Simulation summary

Ba6RhAu (space group C2/m)
functional: r2SCAN+rVV10
elastic constant (C46): -1.2 GPa

C4H18N2O9P2Zn (space group P-1)
functional: r2SCAN+rVV10
elastic constant (C44): 5.3 GPa
elastic constant (C55): 10.8 GPa
elastic constant (C66): 14.4 GPa
elastic constant (C14): 0.7 GPa
elastic constant (C15): -0.3 GPa
elastic constant (C16): 3.8 GPa